DFT results

* O5SbTa [I4mm]: LDA+U cell volume V 256.5 Å³, number of atoms in the cell 14